Calculated properties

With r2SCAN+rVV10, we obtain for ordered W₀.₇₅Mo₀.₂₅Te₁.₅Se₀.₅ [P6̄m2, no. 187] a heat capacity at constant volume (50 K) of 22.8 J/(mol K), a heat capacity at constant volume (100 K) of 48.9 J/(mol K), a heat capacity at constant volume (200 K) of 66.3 J/(mol K), a heat capacity at constant volume (298 K) of 70.8 J/(mol K), a heat capacity at constant volume (600 K) of 73.8 J/(mol K) and a heat capacity at constant volume (1000 K) of 74.4 J/(mol K).

With DFT (r2SCAN), we obtain for AgAu₂In₂ [P4/mbm, no. 127] a formation energy relative to the convex hull of 102 meV per atom, an atomization energy per atom of 3.03 eV per atom, a N(EF) of 0.30 per eV per atom, a band-structure Sommerfeld coefficient γ_band of 3.60 mJ/(mol K²), a density ρ of 11.76 g/cc and an energy of formation including the spin-orbit interaction of -0.129 eV per atom.

With r2SCAN+U, we obtain for Sr₂CuFeO₆ [Fm3̄m, no. 225] a formation energy relative to the convex hull of 93 meV per atom, a N(EF) of 0.40 per eV per atom, a band-structure Sommerfeld coefficient γ_band of 9.5 mJ/(mol K²) and a density ρ of 5.74 g/cc.

With DFT (r2SCAN), we obtain for MgPd₉Sn₂ [P4/mmm, no. 123] a formation energy relative to the convex hull of 11 meV per atom, an atomization energy per atom of 4.24 eV per atom, a N(EF) of 0.63 per eV per atom, a band-structure Sommerfeld coefficient γ_band of 17.8 mJ/(mol K²), a density ρ of 10.71 g/cc and an energy of formation including the spin-orbit interaction of -0.475 eV per atom.

Calculations on Fe₃Pt [P6₃/mmc, no. 194] with PBEsol+DMFT yield an electronic specific-heat coefficient γ of 72.68 mJ/(mol K²).

Calculations on ordered GeSe₀.₂₅S₀.₇₅ [P1̄, no. 2] with r2SCAN+rVV10 yield a heat capacity at constant volume (50 K) of 15.8 J/(mol K), a heat capacity at constant volume (100 K) of 31.0 J/(mol K), a heat capacity at constant volume (200 K) of 43.2 J/(mol K), a heat capacity at constant volume (298 K) of 46.6 J/(mol K), a heat capacity at constant volume (600 K) of 49.0 J/(mol K) and a heat capacity at constant volume (1000 K) of 49.6 J/(mol K).

Calculations on Mg₂Ir₅InSi₂ [P4/mbm, no. 127] with DFT (r2SCAN) yield a formation energy relative to the convex hull of 46 meV per atom, an atomization energy per atom of 5.61 eV per atom, a N(EF) of 0.29 per eV per atom, a band-structure Sommerfeld coefficient γ_band of 6.8 mJ/(mol K²), a density ρ of 12.68 g/cc and an energy of formation including the spin-orbit interaction of -0.510 eV per atom.

Calculations on Na₆Pb₃P₄S₁₆ [R3m, no. 160] with DFT (r2SCAN) yield a heat capacity at constant volume (50 K) of 226 J/(mol K), a heat capacity at constant volume (100 K) of 412 J/(mol K), a heat capacity at constant volume (200 K) of 577 J/(mol K), a heat capacity at constant volume (298 K) of 644 J/(mol K), a heat capacity at constant volume (600 K) of 699 J/(mol K) and a heat capacity at constant volume (1000 K) of 713 J/(mol K).

Calculations on ZnO-Ga₂O₃-ZrO₂ glass (molar ratio 65.5:17:17.5) with r2SCAN+rVV10 (remark: a learned potential made the glass) yield a phonon contribution to the entropy at 300 K of 2.60 k_B per atom and a zero-point energy of 63.2 meV per atom.

With PET-OMat, harmonic, at constant volume, on a structure that the potential relaxed and DFT didn't, we obtain for Sr3IrO5 [C2/c] a harmonic heat capacity at 298 K by a learned potential of 191.7 J/(mol K).

With DFT (r2SCAN), we obtain for Sc₂Ni₂Sn [Immm, no. 71] a formation energy relative to the convex hull of 34 meV per atom, an atomization energy per atom of 4.70 eV per atom, a N(EF) of 0.62 per eV per atom, a band-structure Sommerfeld coefficient γ_band of 7.25 mJ/(mol K²), a density ρ of 6.33 g/cc and an energy of formation including the spin-orbit interaction of -0.574 eV per atom.

Calculations on CoMoP₂ [P6₃/mmc, no. 194] with PBEsol+DMFT yield an electronic specific-heat coefficient γ of 5.508 mJ/(mol K²).

With PBEsol+DMFT, we obtain for HfMo₂NbN₄ [Pmm2, no. 25] an electronic specific-heat coefficient γ of 7.776 mJ/(mol K²).

With DFT (r2SCAN), we obtain for Ca₂Cu₂Zn [Immm, no. 71] a formation energy relative to the convex hull of 2 meV per atom, an atomization energy per atom of 2.86 eV per atom, a N(EF) of 0.57 per eV per atom, a band-structure Sommerfeld coefficient γ_band of 6.75 mJ/(mol K²) and a density ρ of 4.38 g/cc.

Calculations on Sc₃Pt₂Si₄ [C2/m, no. 12] with DFT (r2SCAN) yield a formation energy relative to the convex hull of 40 meV per atom, an atomization energy per atom of 5.70 eV per atom, a N(EF) of 0.38 per eV per atom, a band-structure Sommerfeld coefficient γ_band of 8.10 mJ/(mol K²), a density ρ of 7.00 g/cc and an energy of formation including the spin-orbit interaction of -1.016 eV per atom.

With DFT (r2SCAN), we obtain for V₃Co₂Rh₃ [Immm, no. 71] a formation energy relative to the convex hull of 85 meV per atom, an atomization energy per atom of 5.22 eV per atom, a N(EF) of 1.05 per eV per atom, a band-structure Sommerfeld coefficient γ_band of 19.76 mJ/(mol K²) and a density ρ of 9.38 g/cc.

Calculations on Ba3Mg2As4 [C2/m] with r2SCAN+rVV10 yield a vibrational entropy at 50 K of 51.3 J/(mol K), a vibrational entropy at 100 K of 140.4 J/(mol K), a vibrational entropy at 200 K of 269.1 J/(mol K), a vibrational entropy at 298 K of 352.8 J/(mol K), a vibrational entropy at 600 K of 505.8 J/(mol K) and a vibrational entropy at 1000 K of 620.1 J/(mol K).

With PBEsol+DMFT, we obtain for CrPt₂ [Immm, no. 71] (remark: not the ground state) an electronic specific-heat coefficient γ of 13.458 mJ/(mol K²).

With r2SCAN+rVV10, we obtain for HfO₂-Ta₂O₅-Al₂O₃ glass (molar ratio 71.8:17.3:10.9) (remark: a learned potential made the glass) a phonon contribution to the entropy at 300 K of 2.30 k_B per atom and a zero-point energy of 72.6 meV per atom.

Calculations on copper indium disulfide (CuInS2) [P3m1, no. 156] with DFT (r2SCAN) yield a formation energy relative to the convex hull of 84 meV per atom, an atomization energy per atom of 3.61 eV per atom, a N(EF) of 0.10 per eV per atom, a band-structure Sommerfeld coefficient γ_band of 0.96 mJ/(mol K²) and a density ρ of 4.73 g/cc. Measurements on CuInS2 (roquesite, I-42d) find a density of 4.74 g/cm³ (X-ray density).

With DFT (r2SCAN), we obtain for La₂Ni₉Al₁₆ [Immm, no. 71] a formation energy relative to the convex hull of 33 meV per atom, an atomization energy per atom of 4.58 eV per atom, a N(EF) of 0.31 per eV per atom, a band-structure Sommerfeld coefficient γ_band of 19.7 mJ/(mol K²) and a density ρ of 5.12 g/cc.

With DFT (r2SCAN), we obtain for Ag₂Au₃Sb [Cmmm, no. 65] a formation energy relative to the convex hull of 87 meV per atom, an atomization energy per atom of 3.08 eV per atom, a N(EF) of 0.27 per eV per atom, a band-structure Sommerfeld coefficient γ_band of 3.78 mJ/(mol K²), a density ρ of 13.73 g/cc and an energy of formation including the spin-orbit interaction of 0.027 eV per atom.

With harmonic phonons (r2SCAN+U, with PBEsol+U's Born charges), we obtain for Fe₄O₅ [Cmcm, no. 63] a ratio of upper to lower edge of the lowest phonon band gap (r2SCAN+U, 1 if no gap) of 1, a zero-point vibrational energy (ZPVE) calculated with r2SCAN+U of 59.7 meV per atom, a S_vib (298 K, r2SCAN+U) of 179.1 J/(mol K) and a vibrational heat capacity Cv at 298 K from r2SCAN+U harmonic phonons of 180.9 J/(mol K).

Calculations on LaPdAuGe₂ [I4̄m2, no. 119] with DFT (r2SCAN) yield a formation energy relative to the convex hull of 17 meV per atom, an atomization energy per atom of 4.62 eV per atom, a N(EF) of 0.36 per eV per atom, a band-structure Sommerfeld coefficient γ_band of 4.20 mJ/(mol K²), a density ρ of 9.69 g/cc and an energy of formation including the spin-orbit interaction of -0.781 eV per atom.